Compound; Space group; System; Theory; Result
ReP3; Pnma; (011) surface; r2SCAN; E_vac − EF 5.13 eV
Ag3Au6Zn intermetallic; P21/m; -; r2SCAN; "average volume of silver atoms by Bader partitioning 15.8 Å³; average volume of gold atoms by Bader partitioning 18.7 Å³; average volume of zinc atoms by Bader partitioning 11.4 Å³"
ilmenite-type lithium niobate; R-3; +4.5% shear strain between [1-100] and [11-20]; HSE06; "average distance from each atom to its closest neighbor 1.919 Å; shortest Nb nearest-neighbour distance 1.865 Å; first-shell Nb bond distance (max.) 2.144 Å"
LaPt3 intermetallic; R-3m; -; r2SCAN; "bare conduction-electron plasma energy Ep 2.78 eV; smallest eigenvalue of the unscreened plasma frequency tensor 2.31 eV; ħω of the lowest plasmon 11.78 eV; Q_LSP (−ε′/ε″) at 633 nm 0.08; solar absorptance of an opaque sample 40 %; visible transmittance T_vis at a film thickness of 10 nm 20 %"
HK2NaTe; P4/mmm; -; r²SCAN+rVV10; "Na quadrupolar coupling constant CQ (absolute value) 2.36 MHz; highest zero-field quadrupole resonance frequency of the Na nuclei 1.18 MHz; EFG tensor eigenvalue Vzz for H -0.03 ×10²¹ V/m²; H-site field-gradient asymmetry parameter 0.00; H quadrupolar coupling constant CQ (absolute value) 0.0021 MHz; highest zero-field quadrupole resonance frequency of the H nuclei 0.0015 MHz"
strontium mercury fluoride (SrHg2F8); I-4; -; r2SCAN; B0 38 GPa
Mg3Ti2; R-3m; on the lattice of Mg3Hf2; TM; DOS near EF (about ±0.2 eV) 0.770 states/eV per atom
B6F2Li2O9; Cc; -; r2SCAN; electron band mass 0.66 m₀